Within PET-MAD-S 1.6 (machine-learned potential), NiB in Cmcm (+3% biaxial strain in the (001) plane) is found to have a lowest optical phonon at the zone centre (negative if imaginary) of 170.4 cm⁻¹. Within PET-OMAD-S (machine-learned potential), ordered Sn0.5Ge0.5 in Pmma, orthorhombic (+0.75% shear deformation between [100] and [010]) is found to have a lowest optical phonon at the zone centre (negative if imaginary) of 47.27 cm⁻¹. Within DFT (PBEsol), GaBPSb in P3m1, trigonal ((0001) in-plane biaxial strain of +3%) is found to have a lowest optical phonon at the zone centre (negative if imaginary) of 70.71 cm⁻¹, a mean lattice thermal conductivity at 300 K of 52.58 W/(m K), a lattice thermal conductivity across the c axis at 300 K of 56.79 W/(m K), a lattice thermal conductivity along the c axis at 300 K of 44.16 W/(m K) and a mean lattice thermal conductivity at 300 K with a single isotope of each element of 55.40 W/(m K). Within DFT (PBE), ordered Mg0.5Zn0.5Te in P-4m2, tetragonal is found to have a lowest optical phonon at the zone centre (negative if imaginary) of 51.72 cm⁻¹. CuGaSeTe in I212121 (+1% biaxial strain in the (001) plane) was studied in DFT (LDA), where its lowest optical phonon at the zone centre (negative if imaginary) equals 59.37 cm⁻¹. Within DFT (PBE), OsO2 in P42/mnm, tetragonal (under 2.5 GPa) is found to have a lowest optical phonon at the zone centre (negative if imaginary) of 152.2 cm⁻¹. HfZr2N3 in I4/mmm was studied in DFT (PBEsol), where its lowest optical phonon at the zone centre (negative if imaginary) equals 145.4 cm⁻¹, its resistivity from phonons at 300 K (in the basal plane) equals 11.74 μΩ cm, its resistivity from phonons at 300 K (along c) equals 17.54 μΩ cm, its electron-phonon coupling constant λ equals 0.678 and its electrons' mean free path at 300 K equals 5.937 nm. wurtzite CdO in P63mc was studied in PET-OMAD-S (machine-learned potential), where its lowest optical phonon at the zone centre (negative if imaginary) equals 48.92 cm⁻¹. Within PBE+D3(BJ), wurtzite InN (under 4.5 GPa) is found to have a lowest optical phonon at the zone centre (negative if imaginary) of 79.51 cm⁻¹. Within DFT (PBE), ordered Sn0.25Si0.75 in P-4m2, tetragonal is found to have a lowest optical phonon at the zone centre (negative if imaginary) of 97.98 cm⁻¹. Within DFT (PBE), CaCdF4 in R-3m, rhombohedral (constrained to the PbCdF4 lattice) is found to have a lowest optical phonon at the zone centre (negative if imaginary) of 71.15 cm⁻¹, a mean electronic relative permittivity of 2.495, a long-wavelength refractive index (mean over directions) of 1.579 and a birefringence (extraordinary less ordinary index) of -0.006. antifluorite Li2Te (under 1.5 GPa) was studied in DFT (PBEsol), where its lowest optical phonon at the zone centre (negative if imaginary) equals 283.3 cm⁻¹, its mean lattice thermal conductivity at 300 K equals 11.30 W/(m K) and its mean lattice thermal conductivity at 300 K with a single isotope of each element equals 12.38 W/(m K). TiWRuAl in F-43m, cubic was studied in DFT (PBEsol), where its lowest optical phonon at the zone centre (negative if imaginary) equals 48.10 cm⁻¹. Pt2Si in I4/mmm, tetragonal (+3.38% shear deformation between [100] and [001]) was studied in DFT (PBEsol), where its lowest optical phonon at the zone centre (negative if imaginary) equals 137.2 cm⁻¹, its electron-phonon coupling constant λ equals 0.266 and its electrons' mean free path at 300 K equals 35.67 nm. Within DFT (PBEsol), Sr2ZnN2 in I4/mmm (+0.75% biaxial strain in the (001) plane) is found to have a lowest optical phonon at the zone centre (negative if imaginary) of 110.4 cm⁻¹, a mean lattice thermal conductivity at 300 K of 5.704 W/(m K), a lattice thermal conductivity across the c axis at 300 K of 5.094 W/(m K), a lattice thermal conductivity along the c axis at 300 K of 6.924 W/(m K) and a mean lattice thermal conductivity at 300 K with a single isotope of each element of 5.815 W/(m K). Within DFT (PBEsol), ZrWN in P4/nmm, tetragonal is found to have a lowest optical phonon at the zone centre (negative if imaginary) of 29.17 cm⁻¹. NbTa2 in P-3m1, trigonal (constrained to the NbMo2 lattice) was studied in DFT (r2SCAN), where its lowest optical phonon at the zone centre (negative if imaginary) equals 108.5 cm⁻¹. rock-salt SrO ((001) in-plane biaxial strain of -1%) was studied in DFT (PBEsol), where its lowest optical phonon at the zone centre (negative if imaginary) equals 185.5 cm⁻¹. TiRhAl2 in P4/mmm, tetragonal was studied in MACE-MPA-0 (machine-learned potential), where its lowest optical phonon at the zone centre (negative if imaginary) equals 85.24 cm⁻¹. MnNiTe2 in R-3m, rhombohedral was studied in PET-OMat-S (machine-learned potential), where its lowest optical phonon at the zone centre (negative if imaginary) equals 72.46 cm⁻¹. diamond (C) (-3% [001] uniaxial strain, lateral dimensions fixed) was studied in DFT (PBE), where its lowest optical phonon at the zone centre (negative if imaginary) equals 1326 cm⁻¹. BeZnS2 in P-4m2 was studied in DFT (PBEsol), where its lowest optical phonon at the zone centre (negative if imaginary) equals 144.2 cm⁻¹, its mean electronic relative permittivity equals 5.751, its long-wavelength refractive index (mean over directions) equals 2.398 and its birefringence (extraordinary less ordinary index) equals 0.026. wurtzite AlN in P63mc was studied in DFT (PBEsol), where its lowest optical phonon at the zone centre (negative if imaginary) equals 234.4 cm⁻¹, its mean lattice thermal conductivity at 300 K equals 309.9 W/(m K), its lattice thermal conductivity across the c axis at 300 K equals 320.9 W/(m K), its lattice thermal conductivity along the c axis at 300 K equals 287.8 W/(m K) and its mean lattice thermal conductivity at 300 K with a single isotope of each element equals 310.2 W/(m K). Experiment gives it a thermal conductivity of 170 W/(m K) (manufacturer's data), a thermal conductivity of 285 W/(m K) (hexagonal) and a thermal conductivity of 170 W/(m K) (packaging ceramic). Within DFT (PBEsol), β-Mg2Si (+1.2% [111] uniaxial strain) is found to have a lowest optical phonon at the zone centre (negative if imaginary) of 253.7 cm⁻¹. ZrNbN in P3m1, trigonal was studied in MACE-MPA-0 (machine-learned potential), where its lowest optical phonon at the zone centre (negative if imaginary) equals 127.0 cm⁻¹. Within MACE-MPA-0 (machine-learned potential), VNbCS in R3m, rhombohedral is found to have a lowest optical phonon at the zone centre (negative if imaginary) of 118.3 cm⁻¹. Within DFT (PBE), fluorite-type TiH2 (under 6 GPa) is found to have a lowest optical phonon at the zone centre (negative if imaginary) of 1169 cm⁻¹. Within MACE-MPA-0 (machine-learned potential), Y4GaN5 in R-3m, rhombohedral is found to have a lowest optical phonon at the zone centre (negative if imaginary) of 58.94 cm⁻¹. Within DFT (r2SCAN), NbTa2CN2 in P-6m2 is found to have a lowest optical phonon at the zone centre (negative if imaginary) of 118.8 cm⁻¹, a resistivity from phonons at 300 K (in the basal plane) of 17.16 μΩ cm, a resistivity from phonons at 300 K (along c) of 97.84 μΩ cm, an electron-phonon coupling constant λ of 0.341 and an electrons' mean free path at 300 K of 6.676 nm. Within DFT (LDA), rock-salt ZrC in Fm-3m (-1.5% biaxial strain in the (001) plane) is found to have a lowest optical phonon at the zone centre (negative if imaginary) of 423.9 cm⁻¹. Within DFT (PBE), fluorite-type ScH2 in Fm-3m is found to have a lowest optical phonon at the zone centre (negative if imaginary) of 983.2 cm⁻¹. Within DFT (PBEsol), AlBN2 in R3m, rhombohedral is found to have a lowest optical phonon at the zone centre (negative if imaginary) of 301.0 cm⁻¹, a mean lattice thermal conductivity at 300 K of 31.27 W/(m K), a lattice thermal conductivity across the c axis at 300 K of 27.09 W/(m K), a lattice thermal conductivity along the c axis at 300 K of 39.64 W/(m K) and a mean lattice thermal conductivity at 300 K with a single isotope of each element of 31.65 W/(m K).